Crystal  Space group  Case  Functional  Mean radial shift ⟨Δr⟩ of the defect's first neighbours (negative if inward) [Å]  Maximum host-atom displacement [Å]
ordered PbS0.8Se0.2  C2/m, monoclinic  neutral vacant S site (Va(S)) (site 2 of 2), calculated in a cell of 30 atoms  PBEsol  -0.070  0.085
Al3GaIn2N6  P3m1, trigonal  neutral antisite Ga on the In sublattice (Ga(In)) (site 1 of 2), calculated in a cell of 36 atoms  PBE  -0.151  0.178
In3Al5N8  Pm  neutral N vacancy (site 6 of 8), 32-atom cell  r2SCAN  0.032  0.426
ordered Sn0.125Si0.875  P3m1, trigonal  neutral vacant Si site (Va(Si)) (site 6 of 7), calculated in a cell of 32 atoms  PBEsol  -0.577  2.110
AlIn2P2As  P-3m1, trigonal  neutral vacant As site (Va(As)), calculated in a cell of 24 atoms  LDA  0.051  0.073
M'-type yttrium tantalate  -  neutral vacant Ta site (Va(Ta)), calculated in a cell of 24 atoms  PBEsol  0.252  0.738
hexagonal close-packed magnesium  -  neutral single vacancy (Va(Mg)), calculated in a cell of 36 atoms  PBEsol  -0.022  0.028
GeBiSbS4  R3m, rhombohedral  neutral antisite Sb on the Ge sublattice (Sb(Ge)), calculated in a cell of 28 atoms  rev-vdW-DF2  0.036  0.077
Cu2MgGeTe4  I-4, tetragonal  neutral vacant Cu site (Va(Cu)) (site 1 of 2), calculated in a cell of 32 atoms  PBEsol  -0.123  0.141